Computed values

## CaCuSeF in P4/nmm
r²SCAN+rVV10 results
density: 5.21 g/cm³
energy above competing phases: 3 meV/atom
cohesive energy: 4.73 eV/atom

## Ba3In2O6 in I4/mmm
r²SCAN results
density: 6.41 g/cm³
energy above competing phases: -16 meV/atom
cohesive energy: 4.95 eV/atom

## NdCo4B4 in P4_2/n
r²SCAN results
density: 7.54 g/cm³

## CaCoGe in P4/nmm
r²SCAN results
density: 4.98 g/cm³
energy above competing phases: 73 meV/atom
cohesive energy: 3.99 eV/atom
states at Fermi level: 0.46 per eV per atom

## YMn4Al8 in I4/mmm
r²SCAN results
density: 4.33 g/cm³
energy above competing phases: -9 meV/atom
cohesive energy: 3.89 eV/atom
states at Fermi level: 0.30 per eV per atom

## FePtO4 in Cmmm
r²SCAN+U results
density: 8.13 g/cm³
energy above competing phases: 21 meV/atom
states at Fermi level: 0.41 per eV per atom

## HfCo2In in Fm-3m
r²SCAN results
density: 11.39 g/cm³
mean distance to the nearest neighbour: 2.690 Å
lattice constant a: 6.212 Å
mean distance from the Hf site to its 8 nearest neighbours: 2.690 Å

## Ti4Ni4Si7 in I4/mmm
r²SCAN results
density: 5.39 g/cm³
energy above competing phases: -12 meV/atom
cohesive energy: 5.39 eV/atom
states at Fermi level: 0.51 per eV per atom

## ScRu4Ga3 in Pmmm
r²SCAN results
density: 9.65 g/cm³
energy above competing phases: 25 meV/atom
cohesive energy: 5.14 eV/atom
states at Fermi level: 0.60 per eV per atom

## Nb17O47 in P2/m
PBEsol results
density: 4.201 g/cm³
mean distance to the nearest neighbour: 1.931 Å
lattice constant a: 12.57 Å
lattice constant b: 3.894 Å
lattice constant c: 19.28 Å
β of the conventional cell: 102.5 °

## Ag2TaF8 in C2/m
r²SCAN+rVV10 results
density: 5.80 g/cm³

## RhIr2Sn3 in Pnma
r²SCAN results
density: 12.16 g/cm³
energy above competing phases: 3 meV/atom
cohesive energy: 5.24 eV/atom
states at Fermi level: 0.37 per eV per atom

## W3Mo4Mn in Im-3m
r²SCAN results
density: 13.29 g/cm³
energy above competing phases: 51 meV/atom
cohesive energy: 6.16 eV/atom
states at Fermi level: 0.51 per eV per atom

## AgCuZnGaS4 in I-4
r²SCAN+rVV10 results
density: 4.60 g/cm³
energy above competing phases: 51 meV/atom
cohesive energy: 3.62 eV/atom
states at Fermi level: 0.69 per eV per atom

## Te-As glass (45 at.% As, balance Te)
a learned potential results
density: 5.396 g/cm³
number density: 31.275 atoms/nm³
mean coordination: 2.623

## MoNbAl6 in C2/m
r²SCAN results
density: 4.741 g/cm³
mean distance to the nearest neighbour: 2.685 Å
lattice constant a: 9.227 Å
lattice constant b: 3.888 Å
lattice constant c: 7.493 Å
β of the conventional cell: 114.0 °